Simulation summary

Crystal & Symmetry & Functional & Remark & Result \\
\hline
hexagonal BaCaAs₂ & P6̄m2 & DFT-PBEsol & - & volume of the unit cell 121.5 Å³; number of formula units Z 1; volume per atom 30.39 Å³ \\
hexagonal V₄InGaC₂ & P6̄m2 & DFT-r2SCAN & - & volume of the unit cell 100.1 Å³; number of formula units Z 1 \\
KAtF2 & R-3m & DFT-r2SCAN & - & volume of the unit cell (hexagonal axes, 12 atoms) 321.8 Å³ \\
tetragonal CoPt₁₂Pd₃ & P4/mmm & EAM (force field) & - & volume of the unit cell 234.7 Å³; number of formula units Z 1 \\
monoclinic Sc₅GeSe₃S₂ & Cm & PET-OMAD-S (machine-learned potential) & - & volume of the unit cell (Z = 2) 450.0 Å³; volume per atom 20.46 Å³ \\
monoclinic K₂FeGe₃Se₈ & P2₁ & PBE0 & - & volume of the unit cell 1732 Å³; number of formula units Z 4 \\
CuCdO2 & P21/m & r2SCAN+U & - & volume of the unit cell 101.1 Å³; number of formula units Z 2; volume per atom 12.64 Å³ \\
KNaNbSbO6 & R3 & DFT-r2SCAN & - & volume of the unit cell (hexagonal axes) 369.3 Å³; number of atoms in the cell 30 \\
tetragonal YCrSi & P4/nmm & mBEEF & not the ground state; doubtful & volume of the unit cell (Z = 2) 107.4 Å³ \\
hexagonal PtNi₄In & P6̄m2 & DFT-PBEsol & - & volume of the unit cell (Z = 1) 76.97 Å³; volume per atom 12.83 Å³ \\
CoFeVO5 & Pnma & DFT-r2SCAN & - & volume of the unit cell 401.3 Å³; number of atoms in the cell 32; volume per atom 12.54 Å³ \\
BaCoPaO5 & C2/c & r2SCAN+U & - & volume of the unit cell 531.2 Å³; number of atoms in the cell 32; volume per atom 16.60 Å³ \\
Er2CoGa3 & P63/mmc & DFT-r2SCAN & - & volume of the unit cell 448.8 Å³; number of formula units Z 4 \\
tetragonal Si₅C₃ & P4̄m2 & GFN1-xTB (tight binding) & - & volume of the unit cell 114.4 Å³; number of formula units Z 1; volume per atom 14.30 Å³ \\
monoclinic ordered AgBTe₁.₅Se₀.₅ & C2 & DFT (LDA) & - & volume of the unit cell 348.2 Å³; number of atoms in the cell 16; volume per atom 21.76 Å³ \\
monoclinic GeO₂ & Cc & MACE-MPA-0+D3(BJ) (machine-learned potential) & - & volume of the unit cell 393.9 Å³; number of formula units Z 8 \\
orthorhombic BaAcSiO₃N & Pnma & SCAN & - & volume of the unit cell (Z = 4) 421.1 Å³ \\
tetragonal AlNi & P4/mmm & DFT-PBE & doubtful & volume of the unit cell 24.22 Å³; number of atoms in the cell 2 \\
Sc16Cu32Ga15Ge & Im-3m & DFT-r2SCAN & - & volume of the unit cell (128 atoms) 1843 Å³ \\
tetragonal SnSiC₂ & P4̄m2 & DFT-PBEsol & - & volume of the unit cell 51.53 Å³; number of formula units Z 1 \\
tetragonal Li₂IrH₇ & P4̄2m & r2SCAN+D4 & - & volume of the unit cell (20 atoms) 163.6 Å³ \\
rhombohedral K₅AuP₂ & R3̄m & DFT-PBEsol & - & volume of the unit cell (hexagonal axes, 24 atoms) 705.7 Å³ \\
tetragonal Cd₅TeSe₄ & I4̄ & r2SCAN+rVV10 & - & volume of the unit cell 590.8 Å³; number of formula units Z 2 \\
hexagonal Na₃Sb & - & B3LYP & - & volume of the unit cell 238.1 Å³; number of formula units Z 2 \\
orthorhombic Ba₈Ag₂In₃ & Cmmm & DFT-r2SCAN & - & volume of the unit cell 1165 Å³; number of formula units Z 2 \\
orthorhombic Ca₃LaSbTe₃ & Pmma & DFT-r2SCAN & - & volume of the unit cell 535.4 Å³; number of formula units Z 2; volume per atom 33.46 Å³ \\
orthorhombic Tl₃V₂Cl₇ & Cmmm & r2SCAN+U+rVV10 & - & volume of the unit cell (Z = 2) 596.6 Å³ \\
triclinic Ag₂HgSnTe₃S & P1 & r2SCAN+rVV10 & - & volume of the unit cell (8 atoms) 243.7 Å³ \\
rock-salt ThS & - & DFT-r2SCAN & - & volume of the unit cell (Z = 4) 187.4 Å³; volume per atom 23.43 Å³ \\
trigonal In₃Ga₂AlP₆ & P3m1 & DFT-PBEsol & - & volume of the unit cell 273.0 Å³; number of formula units Z 1 \\
rhombohedral AuCuBr₆ & R3̄ & SevenNet-l3i5 (machine-learned potential) & - & volume of the unit cell (hexagonal axes, Z = 3) 673.8 Å³; volume per atom 28.07 Å³ \\
rhombohedral RbO₃Br & R3m & DFT-PBEsol & - & volume of the unit cell (hexagonal axes) 264.7 Å³; number of atoms in the cell 15; volume per atom 17.64 Å³ \\